1. C4H16Cl6N2Sn (Pnnm): DFT-HSE06 computed energy gap 4.3 eV
2. Ca3MnNi8 (#160): DFT-r2SCAN NN Ni–Ni separation 2.41 Å, nearest-neighbour bond length d(Ca–Ni) 2.80 Å, nearest-neighbour bond length d(Mn–Ni) 2.80 Å